formula, symmetry, method, remark, result
RbKMg2F6, P4/mmm, PET-OMat-S (machine-learned potential), -, unit cell volume 136.9 Å³; number of formula units Z 1; volume per atom 13.69 Å³
ZrPdLi, #42, HISS, -, unit cell volume 204.9 Å³; number of formula units Z 4
TiCuRu₂, #160, PBEsol, -, "unit cell volume (hexagonal axes, Z = 3) 163.6 Å³"
MoCoNi₂, #47, SevenNet-0 (machine-learned potential), not the ground state, unit cell volume 47.85 Å³; number of formula units Z 1; volume per atom 11.96 Å³